orthorhombic Sc$_{2}$AuZn [Pmmn, no. 59] by DFT (r2SCAN) => abs(C$_{Q}$) for Zn 6.69 MHz, highest Zn NQR frequency 1.89 MHz
NdCo9Ga4 [I4/mcm] by DFT (r2SCAN) => Nd local moment (4f moments not included) -0.09 μB, Ga local moment (4f moments not included) -0.05 μB
tetragonal LaPtAuGa$_{2}$ [P4/nmm, no. 129] by DFT (r2SCAN) => shear modulus G 28.6 GPa, Young's modulus E 79.1 GPa, Poisson's coefficient ν 0.39, ρ$_{calc}$ 11 g/cm^3, bulk modulus of elasticity 115 GPa, universal elastic anisotropy (A$_{U}$) 1.8
delafossite AgRhO2 [R-3m], interstitial Rh, in the growth that favours it most by r2SCAN with HSE06 band edges => energy of formation for net charge +1 with the electron chemical potential at the VBM 3.64 eV, energy of formation for net charge 0 with the electron chemical potential at the VBM 4.79 eV, energy of formation for net charge -1 with the electron chemical potential at the VBM 5.97 eV
trigonal Zr$_{9}$C$_{2}$N$_{4}$ [P$\bar{3}$c1, no. 165] by DFT (r2SCAN) => spin polarization P at the Fermi energy -12 %
rhombohedral InCrF$_{6}$ [R$\bar{3}$, no. 148] by r2SCAN+U => B$_{0}$ 30 GPa
KAgMgS2 [P2/c] by r2SCAN+rVV10 => electron effective mass m$_{n}$* (density of states) 0.72 m_0, conduction-band effective DOS at 300 K 1.5e+19 cm^-3, energy separation between the two lowest conduction bands 0.25 eV, valence-band hole effective mass 0.73 m_0, m*$_{DOS}$,h 1.1 m_0, valence band effective density of states N$_{v}$ at 300 K 3.1e+19 cm^-3
monoclinic Ba$_{2}$MgIn$_{3}$ [Cm, no. 8], under biaxial strain of -1.5% in the (001) plane by DFT-PBEsol => frequency of the lowest Γ-point optical mode (negative values denote imaginary frequencies) 57.66 cm⁻¹
hexagonal Mn$_{2}$AlC [P6$_{3}$/mmc, no. 194], double counting: fixed, bands: pbesol, kelvin: 600 by PBEsol+DMFT at 600 K with a fixed double counting, paramagnetic => energy gap from paramagnetic DMFT 0.0 eV, mass enhancement m*/m from DFT+DMFT 3.83, electronic specific heat coefficient γ per formula unit from dynamical mean-field theory 101.2 mJ/(mol K²), max. long-lived local moment m$_{z}$ (DMFT, PM phase) 1.53 μB, largest single-axis instantaneous local moment from dynamical mean-field theory 2.39 μB
ScPdSb [P63mc] by DFT (r2SCAN) => absorptive part of the interband relative permittivity at 3 eV 15, absorptive part of the interband relative permittivity at 5 eV 9.0
rhombohedral LuScN$_{2}$ [R$\bar{3}$m, no. 166] by DFT (r2SCAN) => conduction-band effective mass 0.21 m_0
(1 0 1) orthorhombic GaBr$_{2}$ surface [Pnna, no. 52], Ga-terminated, with Br beneath, from the bulk band edges by r2SCAN+rVV10 => surface IP 6.5 eV
tetragonal Ni$_{2}$IrPd [P4/mmm, no. 123] by DFT (r2SCAN) (remark: metallic, and in good metals electrons carry most of the heat) => B/G ratio 2.24, longitudinal speed of sound 5.19 km/s, shear wave velocity 2.75 km/s, mean acoustic wave velocity 3.07 km/s, Debye temperature 392 K, κ$_{L}$,min 1.1 W/m·K
ZnS [P3m1] by DFT (r2SCAN) => m$_{n}$* parallel to the (001) plane 0.21 m_0, effective mass of electrons along the crystallographic c axis 0.29 m_0 [expt.: ZnS (wurtzite, P63mc): electron mass 0.27 m_e (in the basal plane), electron mass 0.28 m_e (along c)]
CaCu2Ge2 [I4/mmm], (001) surface, ending in half a plane of Ca over Ge by DFT (r2SCAN) => mean of the two principal surface stresses (tension positive) 0.4 N/m
K4MgTe3 [P21] by r2SCAN+rVV10 => theoretical E$_{gap}$ 2.3 eV